DFT results

compound & symmetry & method & unit cell volume [Å³] & number of formula units Z \\
\hline
SnGe$_2$Si$_5$ & P-42m & PBEsol & 178.1 & 1 \\